Simulation summary

According to LDA, cubic PtGaGe (F-43m) has a cell volume (Z = 4) of 206.2 Å³ and a volume per atom of 17.18 Å³.

According to r²SCAN, orthorhombic ReCoBe (Imma) has a unit cell volume of 126.8 Å³ and a number of formula units Z of 4.

At the r²SCAN level, hexagonal CsNO3 (P63/mmc) shows a unit cell volume of 191.0 Å³, a number of atoms in the cell of 10 and a volume per atom of 19.10 Å³.

According to GGA-PBEsol, rhombohedral Si5C4Ge (R3m) (remark: doubtful: the cell's symmetry or starting geometry may have kept it from a lower structure) has a volume of the conventional unit cell (hexagonal axes) of 359.1 Å³ and a number of atoms in the cell of 30.